Computed values

Q: What does linear response in r2SCAN give for AuRhLaGe2 (space group P4/nmm, no. 129)?
A: The electron-phonon coupling λ is 0.63.

Task: estimate the linear response in r2SCAN result for Zr3GeO (space group Cmcm).
Answer: electron-phonon coupling λ 0.35

Q: What does linear response in r2SCAN give for BeRu2Si (space group Fm-3m, no. 225) (spin-orbit: if heavy)?
A: The electron-phonon coupling λ is 0.45.

Q: What does linear response in r2SCAN give for LiB (space group R-3m, no. 166) (spin-orbit: if heavy)?
A: The electron-phonon coupling λ is 0.73.